{"formula": "Ti8Fe2ZnCd", "sg": "I4/mmm", "xc": "HISS", "volume of the unit cell [Å³]": 372.8, "number of formula units Z": 2}
{"formula": "Cu3VS3", "sg": "P2, No. 3", "xc": "r2SCAN+rVV10", "volume of the unit cell [Å³]": 1182, "number of atoms in the cell": 70}
{"formula": "Sr2Pd4In3Ga", "sg": "P-4m2, No. 115", "xc": "r²SCAN", "volume of the unit cell [Å³]": 227.2, "number of formula units Z": 1}
{"formula": "Sr6SnO8", "sg": "Fm-3m, No. 225", "xc": "PBEsol", "volume of the unit cell (Z = 4) [Å³]": 1030, "volume per atom [Å³]": 17.16}
{"formula": "LaPtSn", "sg": "F-43m", "xc": "r²SCAN", "volume of the unit cell (Z = 4) [Å³]": 323.5}
{"formula": "Ca4Mn3O9", "sg": "Cm, No. 8", "xc": "r²SCAN", "volume of the unit cell [Å³]": 377.9, "number of formula units Z": 2, "volume per atom [Å³]": 11.81}
{"formula": "V2NbN3", "sg": "P-62m", "xc": "PBEsol", "volume of the unit cell [Å³]": 118.6, "number of atoms in the cell": 12, "volume per atom [Å³]": 9.885}
{"formula": "TiPtSiGe", "sg": "Pmc2_1, No. 26", "xc": "LAK", "volume of the unit cell (Z = 2) [Å³]": 131.8}
{"formula": "Li5NbO4", "sg": "P2_1/m, No. 11", "xc": "r²SCAN", "volume of the unit cell (Z = 8) [Å³]": 680.8}
{"formula": "Co5Pd", "sg": "P-3m1, No. 164", "xc": "r²SCAN", "volume of the unit cell [Å³]": 69.72, "number of atoms in the cell": 6}
{"formula": "Ti5Ir", "sg": "C2/m, No. 12", "xc": "r²SCAN", "volume of the unit cell [Å³]": 194.4, "number of atoms in the cell": 12}
{"formula": "In3AlAs2Bi2", "sg": "Fmm2, No. 42", "xc": "r²SCAN", "volume of the unit cell [Å³]": 1011, "number of formula units Z": 4}
{"formula": "AuInTeSe", "sg": "P4mm, No. 99", "xc": "SevenNet-l3i5 (machine-learned potential)", "volume of the unit cell [Å³]": 204.0, "number of formula units Z": 2}
{"formula": "Na4Mo3As3H", "sg": "P6_3/m, No. 176", "xc": "r2SCAN+rVV10", "volume of the unit cell (22 atoms) [Å³]": 427.5}
{"formula": "Ga5TiO4", "sg": "P-1", "xc": "r²SCAN", "volume of the unit cell (Z = 8) [Å³]": 1209, "volume per atom [Å³]": 15.11}
{"formula": "Fe", "sg": "Fm-3m, No. 225", "xc": "CHGNet 0.3.0 (machine-learned potential)", "volume of the unit cell (4 atoms) [Å³]": 42.76}
{"formula": "Cu2ZnSiSe3Te", "sg": "Cm", "xc": "PET-MAD-S 1.6 (machine-learned potential)", "volume of the unit cell [Å³]": 358.9, "number of formula units Z": 2}
{"formula": "YScGa2N4", "sg": "P4mm, No. 99", "xc": "r²SCAN", "volume of the unit cell (8 atoms) [Å³]": 92.33}
{"formula": "NaLaMgPoO6", "sg": "P2_1/m, No. 11", "xc": "r²SCAN", "volume of the unit cell (20 atoms) [Å³]": 257.6, "volume per atom [Å³]": 12.88}
{"formula": "TaNi2TeSe2", "sg": "P2_1/m, No. 11", "xc": "r2SCAN+rVV10", "volume of the unit cell (12 atoms) [Å³]": 252.4}
{"formula": "Zr10Cu4InGa", "sg": "Cmmm, No. 65", "xc": "MACE-MPA-0 (machine-learned potential)", "volume of the unit cell [Å³]": 619.9, "number of formula units Z": 2, "volume per atom [Å³]": 19.37}
{"formula": "Cu5Si", "sg": "R32, No. 155", "xc": "LDA", "volume of the unit cell (hexagonal axes) [Å³]": 200.0, "number of atoms in the cell": 18}
{"formula": "VZr2NbO8", "sg": "I-4, No. 82", "xc": "MACE-MPA-0 (machine-learned potential)", "volume of the unit cell [Å³]": 272.4, "number of formula units Z": 2}
{"formula": "CdGeO3", "sg": "R-3c, No. 167", "xc": "PET-OMAD-S (machine-learned potential)", "volume of the unit cell (hexagonal axes) [Å³]": 311.0, "number of formula units Z": 6, "volume per atom [Å³]": 10.37}
{"formula": "Hg2ZnSe3", "sg": "P3m1", "xc": "Stillinger-Weber (force field)", "volume of the unit cell [Å³]": 156.9, "number of formula units Z": 1}
{"formula": "Rb2NaCaF6", "sg": "Fm-3m, No. 225", "xc": "HSE06", "volume of the unit cell [Å³]": 717.6, "number of formula units Z": 4, "volume per atom [Å³]": 17.94}
{"formula": "Er2TeS", "sg": "R-3m, No. 166", "xc": "PBEsol", "volume of the unit cell (hexagonal axes, 12 atoms) [Å³]": 294.0}
{"formula": "rhombohedral AgBiSe2", "sg": "R-3m", "xc": "LDA", "volume of the unit cell (hexagonal axes) [Å³]": 279.7, "number of formula units Z": 3}
{"formula": "Ca2MgGa3", "sg": "R-3m, No. 166", "xc": "HSE06", "volume of the unit cell (hexagonal axes, Z = 3) [Å³]": 402.0}
{"formula": "TlScF4", "sg": "P4/mmm, No. 123", "xc": "LDA", "volume of the unit cell (6 atoms) [Å³]": 99.28}
{"formula": "In4NAs2Sb", "sg": "I-4, No. 82", "xc": "HSE06", "volume of the unit cell (Z = 2) [Å³]": 414.1}
{"formula": "Cs7BaHg4Ge4Te16", "sg": "C2, No. 5", "xc": "HSEsol", "volume of the unit cell [Å³]": 2310, "number of formula units Z": 2}